When NiCoPd2Sb8 [P-1] is calculated with r2SCAN, the conventional cell volume is 260.5 Å³ and the number of formula units Z is 1.
When Al2Si [Cmcm] is calculated with r2SCAN, the volume of the unit cell (Z = 52) is 2750 Å³.
We ran SevenNet-0 (machine-learned potential) on Cu6Pt3NiCo2 [C2/m] and found that its volume of the conventional unit cell (Z = 2) is 311.6 Å³.
When AlRhTi [P63/mmc] is calculated with r2SCAN, the unit cell volume is 87.85 Å³ and the number of atoms in the cell is 6.
We ran PBEsol on Be2CsBO3F2 [R32] and found that its volume of the unit cell (hexagonal axes) is 365.8 Å³ and its number of atoms in the cell is 27.
We ran HSE06 on cubic perovskite HgCsF3 and found that its cell volume V (5 atoms) is 98.15 Å³ and its volume per atom is 19.63 Å³.
We ran PBEsol on ZnCdMg2S4 [P-42m] and found that its cell volume (8 atoms) is 177.5 Å³.
We ran r2SCAN+rVV10 on C2H8Cl2CoN4S2 [Cc] and found that its unit cell volume (76 atoms) is 955.3 Å³.
We ran PBEsol on ZrTl2Br5I [I4mm] and found that its unit cell volume (Z = 2) is 609.5 Å³ and its volume per atom is 33.86 Å³.
When In4As3Bi [P-43m] is calculated with PET-OMAD-S (machine-learned potential), the volume of the conventional unit cell (Z = 1) is 243.9 Å³.
When Zr3SiO [Cmcm] is calculated with PBEsol, the unit cell volume is 321.8 Å³ and the number of atoms in the cell is 20.
We ran PET-OMAD-S (machine-learned potential) on LiNbO3-type ZnGeO3 [R3c] and found that its conventional cell volume (hexagonal axes, Z = 6) is 286.4 Å³ and its volume per atom is 9.546 Å³.
When BeMn3Te4 [P3m1] is calculated with PBEsol (remark: not the ground state), the cell volume V is 224.7 Å³ and the number of atoms in the cell is 8.
We ran MACE-MPA-0 (machine-learned potential) on TaSiC2 [R3m] and found that its unit cell volume (hexagonal axes, 12 atoms) is 148.2 Å³.
When SnPbCs2Br2Cl4 [P21/m] is calculated with r2SCAN+rVV10, the cell volume (Z = 2) is 673.2 Å³ and the volume per atom is 33.66 Å³.
We ran BLYP on PdIn [Pm-3m] and found that its unit-cell volume (Z = 1) is 38.96 Å³ and its volume per atom is 19.48 Å³.
When HfZr3Ni4Ga2Sb2 [C2] is calculated with PBEsol, the cell volume V is 421.4 Å³ and the number of atoms in the cell is 24.
We ran r2SCAN on PtLiF5 [C2/c] and found that its volume of the unit cell (28 atoms) is 374.1 Å³.
We ran GFN1-xTB (tight binding) on 4H diamond (C) [P63/mmc] and found that its unit cell volume (8 atoms) is 44.58 Å³.
When Sc2Co5B4 [Fmmm] is calculated with r2SCAN, the cell volume (Z = 4) is 454.5 Å³ and the volume per atom is 10.33 Å³.
When Al3In3P2Sb4 [P3m1] is calculated with LDA, the conventional cell volume (12 atoms) is 340.0 Å³.
We ran r2SCAN on KYHf3CN4 [R-3m] and found that its volume of the unit cell (hexagonal axes, Z = 6) is 826.8 Å³.
When ThCI [C2/m] is calculated with r2SCAN+rVV10, the cell volume V (12 atoms) is 320.5 Å³.
We ran rigid-ion Morse (force field) on SnTi2O6 [P-31m] and found that its unit-cell volume (Z = 1) is 98.43 Å³.
When Pd3Sb [Pmmn] is calculated with r2SCAN, the unit cell volume is 129.8 Å³ and the number of formula units Z is 2.
When PbGa2MgN4 [I-42m] is calculated with r2SCAN+rVV10, the unit cell volume is 207.8 Å³ and the number of formula units Z is 2.
We ran LDA on C20H8I2Mn2O8S2 [P-1] and found that its unit cell volume (42 atoms) is 531.3 Å³.
When Ti2EuNaO6 [R3] is calculated with r2SCAN, the unit cell volume (hexagonal axes, Z = 3) is 363.6 Å³.
We ran WC on HfWB [P3m1] and found that its unit cell volume (Z = 1) is 43.55 Å³.
We ran r2SCAN on cubic TiBaO3 [Pm-3m] and found that its unit cell volume is 63.84 Å³, its number of atoms in the cell is 5 and its volume per atom is 12.77 Å³.
When Rh2FeTi3 [P4/mmm] is calculated with PET-OMat-S (machine-learned potential), the volume of the conventional unit cell (Z = 1) is 85.78 Å³.
We ran PBEsol on ZrNb3AlN5 [Imm2] and found that its unit cell volume (Z = 2) is 207.2 Å³.